First-principles data

Task: estimate the r²SCAN+U result for Sr$_2$YNi$_2$GaO$_7$ [Ima2].
Answer: bulk over shear modulus 2.11, longitudinal sound speed 5.87 km/s, transverse sound speed 3.16 km/s, mean sound speed 3.53 km/s, Debye temperature 446 K and minimum lattice thermal conductivity 1.2 W/(m K)

Q: What does DFT-r2SCAN give for Y2MnCoSi2C [Cm] (remark: metallic, and in good metals electrons carry most of the heat)?
A: The bulk over shear modulus is 1.41, the longitudinal sound speed is 6.37 km/s, the transverse sound speed is 3.84 km/s, the mean sound speed is 4.25 km/s, the Debye temperature is 505 K and the minimum lattice thermal conductivity is 1.2 W/(m K).

Q: What does DFT-r2SCAN give for ScCoSi [Pnma] (remark: metallic, and in good metals electrons carry most of the heat)?
A: The bulk over shear modulus is 1.42, the longitudinal sound speed is 6.99 km/s, the transverse sound speed is 4.21 km/s, the mean sound speed is 4.66 km/s, the Debye temperature is 569 K and the minimum lattice thermal conductivity is 1.4 W/(m K).

Task: estimate the r²SCAN+rVV10 result for C$_4$H$_2$Ag$_2$O$_4$ [P2$_1$/c].
Answer: bulk over shear modulus 2.65, longitudinal sound speed 3.65 km/s, transverse sound speed 1.83 km/s, mean sound speed 2.05 km/s, Debye temperature 277 K and minimum lattice thermal conductivity 0.84 W/(m K)

Q: What does DFT-r2SCAN give for KVO$_2$(SO$_4$)·H$_2$O [P2$_1$2$_1$2$_1$]?
A: The bulk over shear modulus is 1.71, the longitudinal sound speed is 4.57 km/s, the transverse sound speed is 2.62 km/s, the mean sound speed is 2.91 km/s, the Debye temperature is 379 K and the minimum lattice thermal conductivity is 1.0 W/(m K).

Task: estimate the DFT-r2SCAN result for La$_2$Cu$_5$Al$_5$ [Pmmm] (remark: metallic, and in good metals electrons carry most of the heat).
Answer: bulk over shear modulus 1.65, longitudinal sound speed 5.57 km/s, transverse sound speed 3.23 km/s, mean sound speed 3.58 km/s, Debye temperature 413 K and minimum lattice thermal conductivity 1.0 W/(m K)

Task: estimate the DFT-r2SCAN result for Ti6MnP2 [P-62m] (remark: metallic, and in good metals electrons carry most of the heat).
Answer: bulk over shear modulus 1.65, longitudinal sound speed 7.18 km/s, transverse sound speed 4.15 km/s, mean sound speed 4.61 km/s, Debye temperature 557 K and minimum lattice thermal conductivity 1.4 W/(m K)

Q: What does DFT-r2SCAN give for Ta6CoSn2 [P-62m] (remark: metallic, and in good metals electrons carry most of the heat)?
A: The bulk over shear modulus is 2.52, the longitudinal sound speed is 4.50 km/s, the transverse sound speed is 2.29 km/s, the mean sound speed is 2.57 km/s, the Debye temperature is 292 K and the minimum lattice thermal conductivity is 0.74 W/(m K).